tetragonal Zr3Pb4O10 [I4/mmm] (lattice parameters set to Ba4Zr3O10 values) was studied in PBEsol (remark: without LO-TO splitting), where its highest optical phonon frequency at Γ equals 654 1/cm. tetragonal Ag2Zr2Ca [I4/mmm] was studied in PBEsol (remark: without LO-TO splitting), where its highest optical phonon frequency at Γ equals 218 1/cm.